Calculated properties

- barium mercury oxide (BaHgO₂) [R3̄m]: PET-OMAD-S (machine-learned potential) B0 50 GPa
- CdI2-type PtSe₂, freestanding sheet, N = 2 layers: PBE+D3(BJ) cleavage energy Ecl 0.7 J/m2
- manganese arsenide (Mn₂As) [P4/nmm]: r2SCAN+rVV10 volumetric mass density 6.78 g cm⁻³, energy above the convex hull of competing phases -42 meV per atom, E_coh 3.71 eV atom⁻¹, Fermi-level density of states 0.36 per eV per atom
- Pt2Si [I4/mmm]: PBEsol lattice constant a 3.929 Å, length of lattice vector c 5.947 Å, volumetric mass density 15.13 g cm⁻³, mean distance to the closest neighbouring atom 2.464 Å, minimum first-shell distance around Pt 2.464 Å, longest Pt bond length in the first coordination shell 2.974 Å; vs expt.: a = 3.93, c = 5.92 Å (ZrH2 type), density = 16.268 g/cm³ (X-ray)
- InGe₂Br₄F₃ [P6̄m2]: rev-vdW-DF2 volumetric mass density 4.10 g cm⁻³, Fermi-level density of states 0.201 per eV per atom
- Zn₂InAsSe₂ [P3m1]: HSE06 calculated band gap 1.1 eV
- monticellite (CaMgSiO₄) [Pnma]: a learned potential, quasi-harmonic to first order, on a structure that the potential relaxed and DFT didn't orientationally averaged coefficient of linear thermal expansion α at room temperature from a machine-learned interatomic potential 9.0 ppm/°C, linear thermal expansivity α averaged over 300–1000 K with a machine-learned force field 10.7 ppm/°C, Grüneisen parameter γ at room temperature (MLIP) 1.23, thermal pressure coefficient αK_T at room temperature (MLIP) 2.90 MPa/K, αa(300 K) from a machine-learned interatomic potential 7.5 ppm/°C, b-axis CTE at room temperature (ML potential) 8.5 ppm/°C; vs expt.: linear thermal expansion coefficient = 10.8 10⁻⁶/K (monticellite)
- nickel aluminum germanide (NiAlGe) [I4/mmm]: r2SCAN volumetric mass density 5.89 g cm⁻³, energy above the convex hull of competing phases 136 meV per atom, E_coh 4.36 eV atom⁻¹, Fermi-level density of states 0.34 per eV per atom
- intermetallic CaPdIn [P6̄2m]: r2SCAN volumetric mass density 6.42 g cm⁻³, energy above the convex hull of competing phases 23 meV per atom, E_coh 3.61 eV atom⁻¹, Fermi-level density of states 0.59 per eV per atom
- zirconium technetium antimonide (ZrTcSb) [I4/mmm]: phonons alone in r2SCAN, at 300 K r2SCAN electron mean free path at room temperature 3.5 nm
- intermetallic IrCu [P6̄m2]: PET-MAD-S 1.6 (machine-learned potential) V/N 13 Å3/atom
- 12 micron thick silicon with a doping level of 2E14/cm³ and containing Te-Ga centers: VASP (PBE, one k-point) energy of the first level measured from the valence-band edge 0.836 eV, depth of the last defect level below the CBM 0.318 eV, base-10 logarithm of the dark current density -19.0 A/cm²
- hafnium osmium silicide (HfOsSi) [Pnma]: r2SCAN calculated band gap 0.0 eV
- ZnCN₂ [R3̄m]: r2SCAN+rVV10 ΔHf -0.1 eV atom⁻¹
- K2CdSn [Cmcm], temperature: 300, doping: 20: a constant relaxation time in r2SCAN S (n-type, 10²⁰ cm⁻³, 300 K, constant τ) -104 μV K⁻¹, thermopower at room temperature for hole doping of 10²⁰ cm⁻³ within the constant scattering time approximation 114 μV K⁻¹
- Cd₇Te₆I₂ [P4̄m2]: r2SCAN+rVV10 hole effective mass in the heaviest direction 6.55 m_0, vertical energy spacing from the valence band edge to the next band below 0.00 eV, closest approach in energy of the next band to the lowest conduction band in the vicinity of the CBM 0.70 eV, minimum VB1–VB2 splitting over states near the VBM 0.00 eV, average in-plane electron effective mass 0.13 m_0
- Mn₂Pt₃(CN)₆ [P3̄1m]: r2SCAN site magnetic moment (max.) 4.16 μ_B, magnetisation μ0M 0.00 T, modulus of the electron spin polarization P(EF) 0.0 %, magnetic energy difference ΔE = E_other − EFM (lowest-energy other order) -13.4 meV per magnetic atom
- sodium lithium chloride (NaLi₃Cl₄) [Pm3̄m]: PET-OMAD-S (machine-learned potential) ΔHf -1.8 eV atom⁻¹
- TlAsS2 [P-1], no spin: r2SCAN+rVV10 volumetric mass density 5.50 g cm⁻³, E_coh 3.19 eV atom⁻¹; vs expt.: TlAsS2 (phase not stated): density = 5.53 g/cm³
- titanium fluoride (TiF₂) [Fm3̄m]: r2SCAN maximum local spin moment 1.720 μ_B
- TiRh6Ir3 [C2/m]: r2SCAN volumetric mass density 14.77 g cm⁻³, energy above the convex hull of competing phases 34 meV per atom, E_coh 6.15 eV atom⁻¹, Fermi-level density of states 0.92 per eV per atom
- thallium vanadium selenide (Tl₃VSe₄) [I4̄3m]: r2SCAN ΔHf -0.7 eV atom⁻¹
- wurtzite AlN [P6₃mc], P = 20 GPa: GW (G₀W₀@PBE) calculated band gap 6.5 eV; vs expt.: AlN (2H, P63mc) at ambient pressure: band gap = 6.2 eV (300 K)
- intermetallic CaAl₂Ga₂ [P3̄m1], fixed CaAl₂Si₂ cell: PBEsol density of states within about 0.2 eV of the Fermi energy 0.551 states/eV per atom, directionally averaged bare plasma frequency 5.368 eV, unscreened plasma frequency along c 5.039 eV, ρ × λ (directional average) 11.61 10⁻¹⁶ Ω m², product of resistivity and electron mean free path in the ab plane 10.87 10⁻¹⁶ Ω m², c-axis resistivity–mean free path product 13.44 10⁻¹⁶ Ω m²